Simulation summary

GaGe2As (#160) by r²SCAN+D4 -> m*_DOS,e 0.43 mₑ, smallest vertical gap to the next band up among states near the conduction band edge 0.21 eV, m*e along the lightest axis 0.14 mₑ, effective electron mass mn* in the direction of largest mass 0.20 mₑ, energy separation to the next conduction band at the CBM 0.70 eV, density of states effective mass of holes mdh 0.75 mₑ
Rb2HfBr6 (#186) by r²SCAN+rVV10 -> m*_DOS,e 3.49 mₑ, m*e along the lightest axis 2.31 mₑ, effective electron mass mn* in the direction of largest mass 5.96 mₑ, energy separation to the next conduction band at the CBM 0.11 eV, density of states effective mass of holes mdh 3.25 mₑ, hole effective mass in the lightest direction 1.95 mₑ
double perovskite strontium aluminum niobate by r²SCAN+rVV10 -> m*_DOS,e 3.41 mₑ, m*e along the lightest axis 1.14 mₑ, effective electron mass mn* in the direction of largest mass 1.14 mₑ, energy separation to the next conduction band at the CBM 0.00 eV, density of states effective mass of holes mdh 5.04 mₑ, hole effective mass in the lightest direction 1.76 mₑ
Tl2HfS3 (#11) by r²SCAN+rVV10 -> m*_DOS,e 0.87 mₑ, m*e along the lightest axis 0.30 mₑ, effective electron mass mn* in the direction of largest mass 1.00 mₑ, energy separation to the next conduction band at the CBM 0.00 eV, density of states effective mass of holes mdh 0.66 mₑ, hole effective mass in the lightest direction 0.18 mₑ